With r2SCAN+rVV10, we obtain for tetragonal KBiTi₂O₆ (I4mm) a unit cell volume (Z = 2) of 251.0 Å³.
Calculations on tetragonal Sr₂RuTaO₆ (P4/mmm) with PBEsol yield a conventional cell volume (Z = 1) of 125.8 Å³ and a volume per atom of 12.58 Å³.
Calculations on monoclinic NaAgMgSiO₄ (Pc) with r²SCAN yield a volume of the conventional unit cell (16 atoms) of 204.3 Å³ and a volume per atom of 12.77 Å³.
With r2SCAN+rVV10, we obtain for tetragonal Ti₄Ir (I4/m) a unit-cell volume (Z = 2) of 158.5 Å³.
Calculations on hexagonal ZnTe (P6₃/mmc) with HSE06 (remark: doubtful: it relaxed to a cell whose proportions differ from the given one's by over 8%) yield a conventional cell volume of 124.4 Å³ and a number of atoms in the cell of 4.
With HISS, we obtain for monoclinic Co₃Ni₅ (P2/m) (remark: doubtful: the cell isn't fully relaxed) a cell volume V of 98.18 Å³, a number of formula units Z of 1 and a volume per atom of 12.27 Å³.
With revTPSS, we obtain for trigonal Mg₃O₂Se (P3̄m1) a volume of the unit cell (6 atoms) of 77.25 Å³.
With HSE06, we obtain for monoclinic BaSrAg₂SbAs (C2/m) a conventional cell volume of 680.4 Å³ and a number of atoms in the cell of 24.